First-principles data

[r²SCAN] Cu3AsSe2S2 (space group Fmm2): shortest Cu–S distance = 2.26 Å, shortest As–S distance = 2.31 Å, shortest Cu–Se distance = 2.40 Å
[r2SCAN+U] CeBiO2Cl2 (space group P4mm): shortest Bi–O distance = 2.30 Å, shortest Ce–O distance = 2.39 Å, shortest Ce–Cl distance = 3.06 Å
[r²SCAN] Y3Cu2Ga7 (space group Cmmm): shortest Cu–Ga distance = 2.37 Å, shortest Y–Ga distance = 2.92 Å
[r2SCAN+rVV10] C8H7IO3 (space group P-1): shortest H–O distance = 0.98 Å, shortest C–H distance = 1.08 Å, shortest C–O distance = 1.22 Å, minimum C–C interatomic distance = 1.39 Å, shortest C–I distance = 2.10 Å
[r²SCAN] Ca2AuGa3 (space group Cm): shortest Au–Ga distance = 2.61 Å, minimum Ga–Ga interatomic distance = 2.61 Å, shortest Ca–Ga distance = 3.07 Å
[r²SCAN] LiCm(CN2)2 (space group P21/m): shortest C–N distance = 1.21 Å, shortest Li–N distance = 2.05 Å, dNN(Cm–N) = 2.50 Å
[r2SCAN+U] NaGa2UI8 (space group P2/m): shortest Ga–I distance = 2.90 Å, shortest U–I distance = 3.04 Å, shortest Na–I distance = 3.17 Å
[r2SCAN+rVV10] Li3Ag2SnBr8 (space group R3m): shortest Sn–Br distance = 2.58 Å, shortest Li–Br distance = 2.61 Å, shortest Ag–Br distance = 2.66 Å
[r2SCAN+U] CaCr4(PO4)4 (space group P1): shortest P–O distance = 1.49 Å, shortest Cr–O distance = 1.94 Å, shortest Ca–O distance = 2.41 Å
[r2SCAN+rVV10] Sn6P2Se3S (space group C2/m): shortest Sn–P distance = 2.79 Å, shortest Sn–S distance = 2.85 Å, shortest Sn–Se distance = 2.87 Å
[r2SCAN+rVV10] Sb2Te2Se (space group Pnma): shortest Sb–Se distance = 2.59 Å, shortest Sb–Te distance = 2.85 Å
[r2SCAN+rVV10] Sn5Te6 (space group C2/m): shortest Sn–Te distance = 3.05 Å
[r²SCAN] Ce(TeO3)2 (space group P21/c): shortest Te–O distance = 1.87 Å, shortest Ce–O distance = 2.23 Å
[r²SCAN] CdBO2(OH) (space group P21/c): shortest H–O distance = 1.01 Å, shortest B–O distance = 1.36 Å, shortest Cd–O distance = 2.28 Å
[r2SCAN+rVV10] Sr2Rh3AgBi4 (space group P-4m2): shortest Rh–Bi distance = 2.65 Å, shortest Ag–Bi distance = 2.79 Å, shortest Sr–Rh distance = 3.56 Å
[r²SCAN] Cu3Au13 (space group Amm2): shortest Cu–Au distance = 2.73 Å, minimum Au–Au interatomic distance = 2.78 Å